{"compound": "monoclinic ClF2Li", "space_group": "C2/m, no. 12", "method": "PET-MAD-S 1.6+D3(BJ) (machine-learned potential)", "volume of the unit cell [Å³]": 101.4, "number of formula units Z": 2, "volume per atom [Å³]": 12.67}
{"compound": "monoclinic GePd3Si3Zr", "space_group": "Pm, no. 6", "method": "PBE", "volume of the unit cell [Å³]": 129.3, "number of formula units Z": 1}
{"compound": "Pd6PH2", "space_group": "P4/mmm", "method": "r2SCAN", "unit cell volume (Z = 1) [Å³]": 110.0}
{"compound": "IrOsO4", "space_group": "Cmmm", "method": "r2SCAN", "cell volume V [Å³]": 127.7, "number of atoms in the cell": 12}
{"compound": "trigonal AgO9Pu2Rb3", "space_group": "P-3m1, no. 164", "method": "r2SCAN+U", "volume of the unit cell [Å³]": 238.2, "number of formula units Z": 1}
{"compound": "monoclinic Ga15MoN16", "space_group": "Cm, no. 8", "method": "r2SCAN", "unit cell volume (Z = 2) [Å³]": 739.8, "volume per atom [Å³]": 11.56}
{"compound": "BaTi(PO4)2", "space_group": "C2/m", "method": "r2SCAN", "conventional cell volume (24 atoms) [Å³]": 332.6}
{"compound": "TaNbC2", "space_group": "P-6m2", "method": "r2SCAN", "unit cell volume [Å³]": 52.39, "number of formula units Z": 1}